Calculated properties

1. monoclinic neptunium(IV) selenite (P2_1/c): DFT (r2SCAN) net moment per formula unit 3.00 μB
2. monoclinic Ba15YbHf16O48 (Cm): r2SCAN0 magnetic moment 0.00 μB per formula unit
3. orthorhombic CsCuRhF6 (Imma): DFT (r2SCAN) total spin moment 0.00 μB/formula unit
4. orthorhombic Co4AlGa2Ge (Pmmm): DFT (r2SCAN) (remark: another spin order may be lower) total magnetic moment per formula unit 2.27 μB
5. PbZrS3 (Pnma): DFT (PBEsol) total spin moment per formula unit 0.00 μB
6. tetragonal SrCaF4 (P4/mmm): DFT (r2SCAN) total magnetic moment 0.00 μB per formula unit
7. cubic BaFeO3 (Pm-3m): WC total spin moment 3.52 μB/formula unit
8. monoclinic AgMn(PO4)2 (C2/m): r2SCAN+U net magnetic moment 0.00 μB/formula unit